crystal	space group	method	result
Co1 Fe1 Mn1 Ni1	I-4m2, tetragonal	DFT (LDA)	unit-cell volume (8 atoms) 79.70 Å³
Co3 Ni4 Pd1	P2/m, monoclinic	DFT (PBEsol)	unit-cell volume 87.91 Å³; number of atoms in the cell 8; volume per atom 10.99 Å³
Cs2 I5 Rh1	P4/mmm, tetragonal	SevenNet-0 (machine-learned potential)	unit-cell volume 391.1 Å³; number of formula units Z 1
P8 S1 Se3	P1, triclinic	rVV10	unit-cell volume 285.8 Å³; number of formula units Z 1
NbCoAl2	P4/mmm	DFT (PBEsol)	unit-cell volume 56.39 Å³; number of formula units Z 1
NbIr5	P2/m	BLYP	unit-cell volume 93.92 Å³; number of formula units Z 1
Ca2ScAg3	P4/mmm	DFT (r2SCAN)	unit-cell volume 138.8 Å³; number of formula units Z 1
L10 NiFe	P4/mmm	EAM (force field)	unit-cell volume (Z = 1) 20.64 Å³; volume per atom 10.32 Å³
Al6 Mg1 Pd1	P4/mmm, tetragonal	DFT (r2SCAN)	unit-cell volume 148.6 Å³; number of formula units Z 1
TlSe-type InGaTe2	I4/mcm	DFT (r2SCAN)	unit-cell volume 494.4 Å³; number of atoms in the cell 16; volume per atom 30.90 Å³
Ir1 Mg2 Zr1	Fm-3m, cubic	DFT (r2SCAN)	unit-cell volume (Z = 4) 277.9 Å³
Ir4Ni2Pd3	Immm	hybrid DFT (HSE06)	unit-cell volume 243.8 Å³; number of formula units Z 2; volume per atom 13.54 Å³
Y2C	P63/mmc	DFT (PBEsol)	unit-cell volume (Z = 2) 135.7 Å³
CrB-type ScSi	Cmcm, orthorhombic	hybrid DFT (HSE06)	unit-cell volume (8 atoms) 143.8 Å³; volume per atom 17.98 Å³
CaMg3H4N4	P2	hybrid DFT (HSE06)	unit-cell volume (Z = 1) 126.3 Å³
Cl6 Li2 U1	P-31m, trigonal	DFT (r2SCAN)	unit-cell volume (Z = 1) 212.9 Å³
Al1 Ba3 N3	P-1, triclinic	hybrid DFT (HSE06)	unit-cell volume 297.1 Å³; number of atoms in the cell 14; volume per atom 21.22 Å³
Co1 Cr1 Si2	P2$_1$, monoclinic	DFT (r2SCAN)	unit-cell volume (8 atoms) 90.40 Å³
cubic Laves phase HfW$_2$	-	r2SCAN+rVV10	unit-cell volume (24 atoms) 434.4 Å³
CsMn4AsTe3	C2/m	r2SCAN+rVV10	unit-cell volume 1187 Å³; number of formula units Z 4; volume per atom 32.97 Å³
rock-salt ZnS	Fm-3m, cubic	PET-OMat-S (machine-learned potential)	unit-cell volume 133.4 Å³; number of formula units Z 4
HgCd3S2Te2	P3m1	SevenNet-l3i5 (machine-learned potential)	unit-cell volume 250.1 Å³; number of formula units Z 1; volume per atom 31.27 Å³
cubic CaSnO$_3$	-	rSCAN	unit-cell volume 64.82 Å³; number of atoms in the cell 5; volume per atom 12.96 Å³
Ga1 In2 Te3	Immm, orthorhombic	DFT (r2SCAN)	unit-cell volume 344.9 Å³; number of atoms in the cell 12
Hg1 Mg7 S6 Se2	P3m1, trigonal	PET-OMat-S (machine-learned potential)	unit-cell volume 392.1 Å³; number of formula units Z 1
Pb4 Se1 Te3	Pmmm, orthorhombic	DFT (r2SCAN)	unit-cell volume (8 atoms) 268.6 Å³; volume per atom 33.57 Å³
Ca2Cd2P3	C2/m	PET-OMAD-S (machine-learned potential)	unit-cell volume (Z = 4) 602.3 Å³
Ga1 La1 Pd1	P-62m, hexagonal	DFT (r2SCAN)	unit-cell volume 195.2 Å³; number of formula units Z 3; volume per atom 21.69 Å³
Ga1 Pd3	Cmcm, orthorhombic	DFT (r2SCAN)	unit-cell volume (Z = 4) 236.0 Å³
C$_{26}$H$_{14}$F$_4$I$_2$N$_6$	P-1, triclinic	r2SCAN+rVV10	unit-cell volume 588.6 Å³; number of atoms in the cell 52
Mg1 O4 V2	Imma, orthorhombic	DFT (PBE)	unit-cell volume (Z = 4) 300.5 Å³; volume per atom 10.73 Å³
Co2 K1 N2	I4/mcm, tetragonal	DFT (LDA)	unit-cell volume (Z = 4) 315.8 Å³